{"formula": "Sr2IrAgC", "sg": "P4/mmm, no. 123", "xc": "DFT-PBEsol", "lowest zone-center optical phonon frequency (negative if imaginary) [cm^-1]": 15.92}
{"formula": "Y2TeSe2", "sg": "Immm, no. 71", "case": "Fe(Y) center", "xc": "r2SCAN+rVV10 with HSE06 band edges", "no-phonon line energy for electron trapping by the defect in charge state 0 [eV]": 1.17, "E_rel (e⁻ capture at q = 0) [eV]": 0.31, "⟨ħω⟩ (e⁻ capture, initial q = 0) [meV]": 19, "S (Huang–Rhys, lower bound) for e⁻ capture at q = 0": 16.3, "classical CC-diagram barrier to nonradiative electron trapping by a defect of charge 0 [eV]": 0.60, "vertical emission energy for radiative electron capture by the 0 state [eV]": 0.86}
{"formula": "C2H14N2Nd2O16S4", "sg": "P2_1/c, no. 14", "xc": "r2SCAN+rVV10 shifted to the HSE06 gap", "remark": "4f levels left out", "E_onset (direct absorption, α = 1/μm) [eV]": 6.45, "theoretical absorption onset energy minus bandgap [eV]": 0.05, "E_onset (direct absorption, α = 10/μm) [eV]": 6.97, "absorption coefficient at 589 nm from direct transitions [per μm]": 0.00, "η_max of an ideal 0.5 μm thick solar cell (direct transitions only) [%]": 0.0}
{"formula": "(100)-oriented TaRe surface", "sg": "Pm-3m, no. 221", "xc": "DFT-r2SCAN", "electron work function [eV]": 3.17}
{"formula": "Pb2Cu(PO4)2", "sg": "C2/m, no. 12", "xc": "r2SCAN+U", "mean-field ordering temperature [K]": 45, "ΘCW [K]": -46, "width of the magnon spectrum [meV]": 23, "maximum spin wave speed c_max [km/s]": 18}
{"formula": "TaPt8", "sg": "I4/mmm, no. 139", "xc": "EAM (force field)", "bulk modulus B [GPa]": 247}
{"formula": "LuWO4Cl", "sg": "P-1, no. 2", "case": "F(Cl) center, substituted fraction x = 1/4", "xc": "TM", "remark": "doubtful: it includes the strain energy of another functional's geometry", "ΔE_sub [eV]": -1.91}
{"formula": "CsInBrCl", "sg": "R3m, no. 160", "xc": "DFT-HSE06", "theoretical E_gap [eV]": 3.50}
{"formula": "Ca4Ni2Ga3", "sg": "C2/m, no. 12", "xc": "DFT-r2SCAN", "imaginary part of the dielectric constant due to interband transitions at 0.5 eV": 68, "imaginary part of the dielectric constant due to interband transitions at 0.75 eV": 43, "imaginary part of the dielectric constant due to interband transitions at 1 eV": 35, "imaginary part of the dielectric constant due to interband transitions at 1.25 eV": 23, "imaginary part of the dielectric constant due to interband transitions at 1.5 eV": 17, "imaginary part of the dielectric constant due to interband transitions at 2 eV": 12}
{"formula": "Ho2O3", "sg": "Ia-3, no. 206", "xc": "DFT-r2SCAN", "Ho 5d electron count per atom (filled states)": 1.2, "normalized first moment of the occupied Ho 5d projected density of states about the VBM [eV]": -2.00, "O 2p electron count per atom (filled states)": 4.9, "normalized first moment of the occupied O 2p projected density of states about the VBM [eV]": -1.41}
{"formula": "Sc4Pd2AgAu", "sg": "R-3m", "xc": "DFT-r2SCAN", "average volume per atom [Å3/atom]": 18.7}
{"formula": "Al5Si", "sg": "P4/mmm", "case": "spin-orbit: if heavy", "xc": "r2SCAN with the coupling to phonons", "γ (r2SCAN, with SOC correction if any) [mJ/(mol K²)]": 9.00}
{"formula": "junction between GaAs and InxGa1−xP (x = 0.5) (substrate: GaAs(110))", "xc": "HSE06 with spin–orbit coupling", "conduction band offset Ec(second layer) − Ec(first layer) [eV]": 0.179, "valence band offset Ev(first layer) − Ev(second layer) [eV]": 0.462, "theoretical Eg(first layer) [eV]": 1.304, "theoretical Eg(second layer) [eV]": 1.945, "measured": "the interface of Ga0.5In0.5P with GaAs: valence band offset = 262 meV (GaAs's edge is the higher, film, lattice-matched, from band gap difference of 483 meV minus measured conduction band offset, infrared intersubband absorption); the interface of GaAs with Ga0.5In0.5P: conduction band offset = 137 meV, or 0.137 eV (Ga0.5In0.5P's edge is the higher, composition x about 0.5, BEEM spectroscopy)"}
{"formula": "KAlPo2", "sg": "I4/mcm, no. 140", "xc": "r2SCAN shifted to the HSE06 gap with spin–orbit coupling", "theoretical absorption onset energy minus bandgap [eV]": 0.50, "E_onset (direct absorption, α = 10/μm) [eV]": 2.28, "absorption coefficient at 589 nm from direct transitions [per μm]": 3.7, "η_max of an ideal 0.5 μm thick solar cell (direct transitions only) [%]": 17.5}
{"formula": "ScMg2Pt", "sg": "Cmcm, no. 63", "xc": "DFT-r2SCAN", "Sc 3d electron count per atom (filled states)": 1.9, "centroid of the occupied Sc 3d PDOS (EF = 0) [eV]": -1.92, "Pt 5d electron count per atom (filled states)": 9.3, "centroid of the occupied Pt 5d PDOS (EF = 0) [eV]": -3.74}
{"formula": "Pt2AuSn6", "sg": "P-31m, no. 162", "xc": "OFR2", "remark": "doubtful: it includes the strain energy of another functional's geometry", "E_form [eV/atom]": -0.28}
{"formula": "Ho6MnBi2", "sg": "P-62m, no. 189", "xc": "DFT-r2SCAN", "D_calc [g/cc]": 9.58, "energy relative to competing phases [meV atom⁻¹]": -53, "density of states at the Fermi energy [per eV per atom]": 0.34}
{"formula": "La4ReBr5", "sg": "C2/m, no. 12", "xc": "r2SCAN+rVV10", "La 5d PDOS at EF (states/eV/La atom)": 0.81, "La 4f PDOS at EF (states/eV/La atom)": 0.079, "Re 5d PDOS at EF (states/eV/Re atom)": 0.29, "Br 4p PDOS at EF (states/eV/Br atom)": 0.054}
{"formula": "Cu2RuO5", "sg": "P4mm, no. 99", "xc": "r2SCAN+rVV10", "magnetization M [μ_B/atom]": 0.00}
{"formula": "P6/mmm LaGa2(10-12)/Fm-3m NbN(100)", "xc": "r2SCAN+rVV10", "separation work [J/m^2]": 1.74, "shortest interatomic distance across the interface [Å]": 2.12, "Φ(film) − Φ(substrate) [eV]": 0.792}
{"formula": "LaNiRhGaSb", "sg": "P4/nmm, no. 129", "xc": "DFT-r2SCAN", "ρλ along the worst axis [×10⁻¹⁶ Ω m²]": 26.2}
{"formula": "SbSBr", "sg": "Pnma, no. 62", "xc": "rev-vdW-DF2", "E_form [eV/atom]": -0.48}
{"formula": "Sc2N", "sg": "R-3m, no. 166", "xc": "DFT-r2SCAN", "E_form [eV/atom]": -1.42}
{"formula": "Rb2PdH6", "sg": "Fm-3m", "case": "at 3 GPa", "xc": "HSE06+BSE", "refractive index n at 589 nm with electron-hole interaction": 2.030}